First-principles data

crystal	space group	functional	volume of the unit cell (8 atoms) [Å³]	volume per atom [Å³]
PbMgSSe	Pm	rev-vdW-DF2	198.3	24.79